Computed values

rhombohedral Cd4STe3 (space group R3m) was studied in r2SCAN meta-GGA, where its conventional cell volume (hexagonal axes) equals 783.8 Å³ and its number of formula units Z equals 3. Within HSE06 hybrid DFT, tetragonal RbMgAs (rubidium magnesium arsenide) (space group P4/nmm) is found to have a conventional cell volume (Z = 2) of 172.8 Å³ and a volume per atom of 28.81 Å³. Within MACE-MPA-0 (machine-learned potential), tetragonal Sr2Cu2CoO2S2 (space group I4/mmm) (remark: doubtful: it relaxed to a cell whose proportions differ from the given one's by over 8%) is found to have a conventional cell volume of 288.6 Å³, a number of formula units Z of 2 and a volume per atom of 16.03 Å³. Within r2SCAN meta-GGA, rhombohedral Y2AgCuO4 (yttrium silver copper oxide) (space group R-3m) is found to have a conventional cell volume (hexagonal axes) of 381.6 Å³ and a number of atoms in the cell of 24. Within DFT (PBE), orthorhombic NbVN2 (niobium vanadium nitride) (space group Pmmn) is found to have a conventional cell volume of 78.11 Å³ and a number of atoms in the cell of 8. Within r2SCAN+SOC, NaIr2 (space group Fd-3m) is found to have a conventional cell volume (Z = 8) of 405.8 Å³. Within rVV10, triclinic CuC2N2O2 (space group P-1) (remark: not the ground state) is found to have a conventional cell volume of 90.11 Å³ and a number of atoms in the cell of 7. Within r2SCAN+U, triclinic Li2NiW2O8 (lithium nickel tungsten oxide) (space group P-1) is found to have a conventional cell volume of 134.0 Å³ and a number of formula units Z of 1. Within r2SCAN meta-GGA, B1 cerium monocarbide is found to have a conventional cell volume (Z = 4) of 140.2 Å³ and a volume per atom of 17.52 Å³. tetragonal Si3C2Ge (space group I-4m2) was studied in MACE-MPA-0 (machine-learned potential), where its conventional cell volume equals 159.7 Å³, its number of formula units Z equals 2 and its volume per atom equals 13.31 Å³. trigonal In3AlAs2Sb2 (space group P3m1) was studied in r2SCAN meta-GGA, where its conventional cell volume equals 242.3 Å³, its number of formula units Z equals 1 and its volume per atom equals 30.29 Å³. Within DFT (PBE), rhombohedral C3Si3N8 (space group R3) is found to have a conventional cell volume (hexagonal axes, 42 atoms) of 380.4 Å³. Within DFT (PBEsol), rhombohedral SrZnGe2O6 (space group R-3) is found to have a conventional cell volume (hexagonal axes) of 396.3 Å³, a number of formula units Z of 3 and a volume per atom of 13.21 Å³. tetragonal hafnium germanate (HfGeO4) (space group I-4m2) was studied in DFT (PBE), where its conventional cell volume equals 155.0 Å³ and its number of atoms in the cell equals 12. Within DFT-LDA, CrNi (space group P4/mmm) is found to have a conventional cell volume of 20.70 Å³ and a number of formula units Z of 1. Within PET-OMat-S (machine-learned potential), orthorhombic W-Ru-Cu compound WRuCu2 (space group Amm2) is found to have a conventional cell volume (Z = 4) of 215.4 Å³. Within r2SCAN meta-GGA, orthorhombic YFe11Si (yttrium iron silicide) (space group Imm2) is found to have a conventional cell volume of 341.9 Å³, a number of atoms in the cell of 26 and a volume per atom of 13.15 Å³. Within r2SCAN meta-GGA, rhombohedral CaHf(BO3)2 (space group R-3) is found to have a conventional cell volume (hexagonal axes) of 337.2 Å³, a number of atoms in the cell of 30 and a volume per atom of 11.24 Å³. hexagonal barium bromide (space group P-62m) was studied in r2SCAN meta-GGA, where its conventional cell volume (Z = 3) equals 308.6 Å³. Within DFT (PBEsol), MnP-type tungsten phosphide (space group Pnma) is found to have a conventional cell volume of 114.2 Å³ and a number of atoms in the cell of 8. Within r2SCAN+D4, orthorhombic ScTeCl (space group Pmmn) is found to have a conventional cell volume (Z = 2) of 173.4 Å³. Within r2SCAN+D3, CuAuIBr (space group Cmme) is found to have a conventional cell volume (16 atoms) of 427.0 Å³. TiAl3-type TaGa3 was studied in DFT (PBE), where its conventional cell volume (8 atoms) equals 129.1 Å³. Within r2SCAN meta-GGA, Ba2P6O17 (space group P21/c) is found to have a conventional cell volume of 908.5 Å³ and a number of atoms in the cell of 50. Within SevenNet-0 (machine-learned potential), cubic CoRh2S4 (cobalt rhodium sulfide) (space group Fd-3m) is found to have a conventional cell volume of 910.1 Å³ and a number of formula units Z of 8. tetragonal LaRu2Sb2 (lanthanum ruthenium antimonide) (space group I4/mmm) was studied in MS-PBEl, where its conventional cell volume (Z = 2) equals 218.1 Å³ and its volume per atom equals 21.81 Å³. trigonal K2Ni2Si2O7 (space group P-31m) was studied in r2SCANh, where its conventional cell volume (13 atoms) equals 143.9 Å³. orthorhombic Y-Ni-Cu compound Y2Ni2Cu (space group Immm) was studied in r2SCAN meta-GGA, where its conventional cell volume equals 177.5 Å³ and its number of atoms in the cell equals 10. tetragonal Cu-Pt compound CuPt (space group P4/mmm) was studied in EAM (force field), where its conventional cell volume equals 25.58 Å³ and its number of formula units Z equals 1. Within r2SCAN meta-GGA, tetragonal CuSc4AlTe8 (copper scandium aluminum telluride) (space group P-42m) is found to have a conventional cell volume (Z = 1) of 496.9 Å³. Within r2SCAN meta-GGA, orthorhombic Mn4NiSi5 (manganese nickel silicide) (space group P212121) is found to have a conventional cell volume of 464.4 Å³ and a number of atoms in the cell of 40. Within SevenNet-0 (machine-learned potential), LuCuZnAs2 (space group P3m1) is found to have a conventional cell volume of 96.50 Å³ and a number of atoms in the cell of 5.